Simulation summary

According to LAK, scheelite-type NaO₄I (I4₁/a) has a cell volume of 330.7 Å³ and a number of formula units Z of 4. According to DFT (PBEsol), Zr4PtIn2Ga (P4mm) has a cell volume (Z = 1) of 156.5 Å³. At the r2SCAN meta-GGA level, CaInCl3 (Cmcm) shows a cell volume of 571.3 Å³ and a number of formula units Z of 4. According to MACE-MPA-0 (machine-learned potential), Zn₄N (Pm-3m) has a cell volume of 69.40 Å³, a number of formula units Z of 1 and a volume per atom of 13.88 Å³. At the MACE-MPA-0 (machine-learned potential) level, MgSrS₄ (I222) shows a cell volume of 272.5 Å³, a number of atoms in the cell of 12 and a volume per atom of 22.71 Å³. According to r2SCAN meta-GGA, ScNiPtSn (F-43m) has a cell volume (16 atoms) of 263.4 Å³. At the HSE06 hybrid DFT level, Ga₂MgS₂Te₂ (C2) shows a cell volume of 383.2 Å³ and a number of atoms in the cell of 14. According to DFT-LDA, TiGeO₄ (I-4) has a cell volume (12 atoms) of 212.0 Å³.